DFT results

PBEsol gives ScMnNiRh intermetallic (space group Pmmm, #47) a computed band gap E_g of 0.0 eV.

PET-OMat-S (machine-learned potential) predicts that the titanium palladium antimonide TiPd5Sb (space group P4/mmm, #123) has an atomic volume of 17 Å³ per atom.

RPA+ on r2SCAN's orbitals gives V_Ga-mediated Ti_Ga diffusion in wurtzite GaN (q=-2) (remark: this method missed its lab check) a migration energy within the (0 0 1) plane of 2.34 eV.

r2SCAN predicts that Cu2Al (space group I4/mmm) has a ratio of absorption cross-section to particle volume for a small sphere suspended in water at wavelengths of 400 to 700 nm of 19 μm²/μm³ and a ratio of absorption cross-section to particle volume for a small sphere suspended in water at wavelengths of 700 to 1350 nm of 3.1 μm²/μm³.

r2SCAN gives MnFe3Ga intermetallic (space group P2_1/m, #11) a 3d-projected local density of states at the Fermi level per eV per manganese atom of 0.47, a 3d-projected local density of states at the Fermi level per eV per iron atom of 0.53, a 4s-projected local density of states at the Fermi level per eV per gallium atom of 0.050 and a 4p-projected local density of states at the Fermi level per eV per gallium atom of 0.25.

r2SCAN+rVV10 gives C13H14AgBF4N2S2 (space group P-1) an occupation n_4d per Ag atom of 9.8, a barycentre of the filled part of the Ag 4d band referenced to the valence band edge E_v of -2.27 eV, an occupation n_2p per B atom of 0.8, a barycentre of the filled part of the B 2p band referenced to the valence band edge E_v of -6.63 eV, an occupation n_2p per C atom of 2.8 and a barycentre of the filled part of the C 2p band referenced to the valence band edge E_v of -5.25 eV.

r2SCAN predicts that the scandium gallium tin carbide Sc4GaSnC2 (space group P-6m2, #187) has a 3d-projected local density of states at the Fermi level per eV per scandium atom of 0.13, a 4s-projected local density of states at the Fermi level per eV per gallium atom of 0.044, a 4p-projected local density of states at the Fermi level per eV per gallium atom of 0.31, a 5s-projected local density of states at the Fermi level per eV per tin atom of 0.033, a 5p-projected local density of states at the Fermi level per eV per tin atom of 0.25 and a 2p-projected local density of states at the Fermi level per eV per carbon atom of 0.013.

r2SCAN+rVV10 gives K3Ag3CdBr8 (space group R-3m) an electron density-of-states effective mass of 0.36 m0, a conduction band effective density of states N_c at room temperature of 5.5e+18 cm⁻³, an energy distance from the lowest conduction band to the next of 0.97 eV, a m_h of 2.4 m0, a m_dh* of 5.1 m0 and a N_V (300 K) of 2.9e+20 cm⁻³.

r2SCAN+rVV10 predicts that the barium copper plutonium selenide Ba2Cu2PuSe5 (space group C2/m, #12) has a magnitude of the Cu quadrupole coupling constant of 9.22 MHz and a highest pure quadrupole resonance frequency of copper of 5.04 MHz.

r2SCAN predicts that the zirconium niobium copper silicide ZrNbCu2Si4 (space group P4mm, #99) has a computed band gap E_g of 0.0 eV.

r2SCAN+U gives the sodium chromium fluoride Na5Cr3F14 (space group P2_1/c, #14) an energy above hull (E_hull) of 6 meV atom⁻¹ and a mass density of 3.30 g/cm3.

r2SCAN gives CsNO2 (space group Cm, #8) a lowest optical phonon frequency at Γ (imaginary shown as negative) of 56.72 cm-1.